Fe3PdPt2 [Imma] | r²SCAN | total spin moment: 10.65 μB per formula unit
C₁₁H₁₀CuN₄O₅ [P1̄] | r2SCAN+rVV10 | total magnetization per formula unit: 0.00 μB
RbV4O8 [Cm] | PBE+U (remark: another spin order may be lower) | magnetic moment per formula unit: 5.00 μB
A15 Nb₃Ge | r2SCAN+rVV10 | magnetic moment: 0.50 μB per formula unit
CuFeTa₂O₇ [C2] | TPSS (remark: another spin order may be lower) | total spin moment: 5.01 μB per formula unit
CoBe3 [I4/mmm] | r²SCAN | magnetic moment: 0.00 μB per formula unit
CdIn2SiAs4 [I-42m] | HSE06+D3 | total spin moment: 0.00 μB/formula unit
ScGa₈V₇O₂₄ [P3̄m1] | r2SCAN+U (remark: the magnetic order is undecided) | net moment per formula unit: 14.0 μB